Computed values

Task: estimate the G0W0@r2SCAN result for O4SnZr (Cmmm) (start: r²SCAN).
Answer: lowest direct Eg^QP (G0W0 from r2SCAN) 4.35 eV and lowest direct bandgap relative to the fundamental bandgap (one-shot GW from r2SCAN) 0.00 eV

Task: estimate the G0W0@r2SCAN result for corundum-type Mg4O9Ta2 (P-3c1) (start: r²SCAN).
Answer: lowest direct Eg^QP (G0W0 from r2SCAN) 6.94 eV and lowest direct bandgap relative to the fundamental bandgap (one-shot GW from r2SCAN) 0.00 eV

Task: estimate the G0W0@r2SCAN result for (NH4)2Rb3Al4TaF22 (P1).
Answer: lowest direct Eg^QP (G0W0 from r2SCAN) 8.05 eV and lowest direct bandgap relative to the fundamental bandgap (one-shot GW from r2SCAN) 0.00 eV

Task: estimate the G0W0@r2SCAN result for Ag2Au3O10Sc5 (C2/m) (start: r²SCAN).
Answer: lowest direct Eg^QP (G0W0 from r2SCAN) 3.86 eV and lowest direct bandgap relative to the fundamental bandgap (one-shot GW from r2SCAN) 0.36 eV